DFT results

WC run on chromium heminitride (I4_1/amd, no. 141) (remark: doubtful: it includes the strain energy of another functional's geometry) finished: energy relative to the P-31m structure = 80.74 meV/atom